Simulation summary

Calculations on positive charge carriers (holes) in ordered Cd0.75Zn0.25Te (P-43m) with HSE06+SOC yield a peak thermoelectric power factor per relaxation time at 300 K of 5.9 ×10¹⁰ W/(m K² s), a peak thermoelectric power factor per relaxation time at 600 K of 17 ×10¹⁰ W/(m K² s) and a peak thermoelectric power factor per relaxation time at 900 K of 31 ×10¹⁰ W/(m K² s).
With dielectric-dependent PBE0, we obtain for amorphous Ba0.8La0.2O1.1/silicon (remark: a learned potential made the glass; this method failed its lab check) a calculated insulator band gap of 4.205 eV.
Calculations on nickel disilicide (NiSi2) (Fm-3m) with r2SCAN yield a Ni 3d projected DOS at the Fermi level (states/eV per Ni atom) of 0.31 and a Si 3p projected DOS at the Fermi level (states/eV per Si atom) of 0.097.
With PBEsol+D3, we obtain for SrLiTeF (P4/nmm) a lowest Γ-point phonon frequency excluding acoustic modes (imaginary reported as negative) of 77.94 cm^-1.
With PBEsol, we obtain for Pt2AuSn4 (R-3m) (+3% biaxial strain in the (0001) plane) a calculated E_g of 0.00 eV.
With r2SCAN with HSE06 band edges, we obtain for O-site N in AuAsO4 (C2/c) (site 8f at 0.02 0.23 0.07) a ZPL energy for hole capture by the -1 charge state of 2.77 eV, a reorganization energy for hole capture by the q = -1 defect of 1.16 eV, a mean phonon energy ħω for hole capture at q = -1 of 34 meV, a lower bound on the electron–phonon coupling strength (Huang–Rhys S) for hole capture at defect charge -1 of 34.6, a classical hole capture barrier from the configuration coordinate diagram (initial charge -1) of 0.56 eV and a PL peak position for radiative hole capture by the -1 charge state of 1.61 eV.
Calculations on Gd4Mo4O11 (Pbam) with HSE06 yield a largest unsigned sphere-projected magnetic moment among gadolinium sites of 6.88 μB and a largest unsigned sphere-projected magnetic moment among molybdenum sites of 1.07 μB.
With HSE06, we obtain for HgGaSCl (P3m1) a calculated direct band gap of 2.24 eV, a bandgap calculated with spin–orbit coupling (SOC) of 1.36 eV and a calculated lowest direct energy gap with spin–orbit effects of 2.21 eV.